Calculated properties

## Cu2MgSiSe4 (Pmn21)
r2SCAN, harmonic, at constant volume results
harmonic heat capacity at 298 K by r2SCAN: 184.0 J/(mol K)

## Sn$_3$Y$_2$Sb (Amm2, No. 38), element: Sn
r2SCAN+rVV10, harmonic, at constant volume results
harmonic heat capacity at 298 K by r2SCAN: 145.2 J/(mol K)

## HgCu$_2$SiTe$_2$Se$_2$ (Fmm2, No. 42), element: Hg
r2SCAN, harmonic, at constant volume results
harmonic heat capacity at 298 K by r2SCAN: 188.8 J/(mol K)

## Al2TiO5 (C2/c)
r2SCAN, harmonic, at constant volume results
harmonic heat capacity at 298 K by r2SCAN: 135.2 J/(mol K)
experiment: Al2TiO5 (Cmcm): heat capacity = 136.4 J/(mol K) (298 K)

## ZnHf$_2$N (Cmcm, No. 63)
r2SCAN, harmonic, at constant volume results
harmonic heat capacity at 298 K by r2SCAN: 87.2 J/(mol K)

## Ta$_2$ZnO$_6$ (R3, No. 146)
r2SCAN, harmonic, at constant volume results
harmonic heat capacity at 298 K by r2SCAN: 171.9 J/(mol K)

## Zr6C5 (C2/m), element: C
r2SCAN, harmonic, at constant volume results
harmonic heat capacity at 298 K by r2SCAN: 212 J/(mol K)

## BaNaBO$_3$ (C2/m, No. 12)
r2SCAN+rVV10, harmonic, at constant volume results
harmonic heat capacity at 298 K by r2SCAN: 108.0 J/(mol K)